Computed values

1. La2Zn2AsSbO2 (P4mm, No. 99), +2.4% biaxial strain in the (001) plane: LDA volume 19.5 Å³/atom
2. Tm7Ta8MnC16 (P-1): r²SCAN volume 12.5 Å³/atom
3. Hf4InAl (P-6m2, No. 187): GGA-PBEsol volume 20.2 Å³/atom
4. TiNbSnC (P63mc): PET-MAD-S 1.6 (machine-learned potential) volume 15.4 Å³/atom